## Th2Hg (I4/mcm)
GGA-PBE results
conventional cell volume: 357.5 Å³
number of formula units Z: 4